Computed values

Ti<sub>2</sub>NiCu (#11) by LDA → cell volume 103.9 Å³, number of atoms in the cell 8, volume per atom 12.99 Å³
Cs2PaTaO6 (Fm-3m) by r²SCAN → volume of the unit cell (Z = 4) 621.2 Å³
KLuO<sub>2</sub> (#194) by LDA → unit cell volume (8 atoms) 114.9 Å³
MoO<sub>3</sub>-II by rev-vdW-DF2 → unit cell volume 102.1 Å³, number of atoms in the cell 8, volume per atom 12.76 Å³
MgPd<sub>3</sub>P (#11) by r²SCAN → cell volume 156.4 Å³, number of formula units Z 2
VPd3 (P63/mmc) by r²SCAN → volume of the conventional unit cell 115.7 Å³, number of atoms in the cell 8, volume per atom 14.47 Å³
InGaSe<sub>2</sub> (#160) by PBE+D3(BJ) → cell volume V (hexagonal axes, 12 atoms) 320.5 Å³
WMoO<sub>6</sub> (#31) by r2SCAN+rVV10 → cell volume V 196.6 Å³, number of formula units Z 2, volume per atom 12.29 Å³